With r2SCAN, we obtain for HfZrCTe (#186) a (ρλ)_max (worst transport axis) of 38.4 ×10⁻¹⁶ Ω m².
Calculations on MgIn3 (#123) with r2SCAN yield a reflectivity for light of wavelength 450 nm of 90 %, a reflectivity for light of wavelength 550 nm of 89 %, a reflectivity for light of wavelength 633 nm of 89 % and a reflectivity for light of wavelength 650 nm of 90 %.
With r2SCAN, we obtain for the (11-22) surface plane of Hf2Ni3Si (#194) (no spin) a surface energy γ of 2.2 J m-2.
Calculations on K3LiHf2S6 (C2/m) with r2SCAN yield a m*_DOS (electrons) of 1.3 mₑ, an effective density of states in the conduction band at 300 K of 3.6e+19 cm⁻³, a splitting between the lowest and second-lowest conduction bands of 0.14 eV, a hole mass of 1.0 mₑ, a hole DOS effective mass of 1.9 mₑ and a VB effective density of states at 300 K of 6.5e+19 cm⁻³.
Calculations on ZrVW4 (F-43m) (on the lattice of ZrNbW4) with r2SCAN yield an EPC constant λ of 0.372 and a conduction-electron mean free path at 300 K of 7.927 nm.
With diffusion Monte Carlo on cohesion (with LDA's fixed nodes, against r2SCAN), we obtain for diamond cubic Si (#227) a diffusion Monte Carlo correction to the cohesive energy of -0.04 eV atom⁻¹.
Calculations on the (100) surface plane of Heusler ScCu2In (terminated by a half layer of Cu over ScIn) with r2SCAN yield a surface energy γ of 1.6 J m-2.
With r2SCAN, we obtain for PrRuSi2 (#11) a plasma frequency ωp of 3.62 eV, a √⟨v_F²⟩ of 4.78 ×10⁵ m/s, a ρ0λ product of 20.7 ×10⁻¹⁶ Ω m², a smallest principal plasma frequency of 2.93 eV, an ωp,max of 4.01 eV and a ρ0λ along the best axis of 16.6 ×10⁻¹⁶ Ω m².